Q: What does DFT (r2SCAN) give for Sc4As3Te (Cmmm)?
A: The mean imaginary part of the interband dielectric function from 800 to 2500 nm is 5.2.

Q: What does DFT (r2SCAN) give for TbPtSi (Pnma)?
A: The mean imaginary part of the interband dielectric function from 800 to 2500 nm is 22.